Computed values

DFT-r2SCAN predicts that La2Cu3AuGa4 (P-4m2) has an unscreened intraband plasma energy of 4.91 eV, a lowest principal unscreened plasma frequency of 4.24 eV, a position of the lowest plasmon resonance of 13.03 eV, a −ε_1/ε_2 at 633 nm of 0.36, a solar absorptance α_s (opaque) of 37 % and a daylight transmittance of a 10 nm film of 31 %.

DFT-PBEsol gives TiNb3C2P2 (P3m1) a c33 of 406.9 GPa, a c44 of 210.0 GPa, a Poisson's ratio (Voigt–Reuss–Hill average) of 0.229, an aggregate compressional wave velocity V_P of 8.156 km/s, a transverse wave speed c_T in a polycrystalline solid of 4.836 km/s and a Debye characteristic temperature from elastic data of 677.5 K.